DFT results

We ran GGA-PBEsol on double perovskite Ba2NiMoO6 and found that its volume of the conventional unit cell is 510.8 Å³, its number of atoms in the cell is 40 and its volume per atom is 12.77 Å³. When Mo2ReS3Se3 in Cm is calculated with rev-vdW-DF2, the conventional cell volume (18 atoms) is 342.8 Å³. We ran MS2 on half-Heusler ScAuSn in F-43m and found that its unit-cell volume (12 atoms) is 266.3 Å³. When RbAu3PI in P3m1 is calculated with SevenNet-l3i5 (machine-learned potential), the unit cell volume (6 atoms) is 208.0 Å³.